PBEsol predicts that tetragonal PdCoFeMn (P4mm, No. 99) has a cell volume (Z = 1) of 48.26 Å³.
PBEsol predicts that monoclinic HgIn4Te3 (P2/c, No. 13) has a cell volume of 461.8 Å³, a number of atoms in the cell of 16 and a volume per atom of 28.86 Å³.
r2SCAN+D3(BJ) predicts that trigonal Al4CuAg (P3m1, No. 156) has a cell volume (Z = 1) of 90.40 Å³ and a volume per atom of 15.07 Å³.
r²SCAN predicts that tetragonal Mo3V5 (P4/mmm, No. 123) has a cell volume of 112.2 Å³, a number of atoms in the cell of 8 and a volume per atom of 14.02 Å³.
PBEsol predicts that monoclinic B6N5Sb (Cm, No. 8) has a cell volume (24 atoms) of 214.8 Å³.
HSEsol gives tetragonal ZnNa2SiTe4 (I-4, No. 82) a cell volume of 509.2 Å³ and a number of formula units Z of 2.
MACE-MPA-0+D3(BJ) (machine-learned potential) predicts that Ca2SiS4 (P21/m) has a cell volume of 301.3 Å³, a number of atoms in the cell of 14 and a volume per atom of 21.52 Å³.
MACE-MPA-0 (machine-learned potential) predicts that YGe2TaO8 (I-4m2) has a cell volume (Z = 2) of 295.1 Å³.
rVV10 predicts that Sc2SeTe2 (R-3m) has a cell volume (hexagonal axes) of 420.7 Å³ and a number of atoms in the cell of 15.
r²SCAN predicts that cubic RhNi3Mo4Ti8 (Pm-3m, No. 221) has a cell volume of 233.3 Å³ and a number of atoms in the cell of 16.
PBE predicts that ZrTiO4 (P4/mmm) has a cell volume of 61.87 Å³, a number of atoms in the cell of 6 and a volume per atom of 10.31 Å³.
r²SCAN predicts that GdAuAl3 (P4/nmm) has a cell volume of 197.0 Å³ and a number of formula units Z of 2.